* Cu2Al intermetallic (Cmcm): mBEEF DOS within ~0.2 eV of EF 0.263 states/eV per atom
* V2Cr8Fe intermetallic (C2/m): r²SCAN net spin moment 0.00 μB/atom
* Nb3TeI3Cl4 (P3m1): r²SCAN+rVV10 conduction-band density-of-states effective mass 7.0 m_e, CB effective density of states at 300 K 4.6e+20 cm^-3, energy separation between the two lowest conduction bands 0.63 eV, effective hole mass 11 m_e, density of states effective mass of holes 20 m_e, effective density of states in the valence band at 300 K 2.2e+21 cm^-3
* potassium rhodium oxide (KRhO2) (P63/mmc): r²SCAN shifted to the HSE06 gap n(E ⊥ c) at 589 nm 2.52, index of refraction for c-polarized light (589 nm) 2.11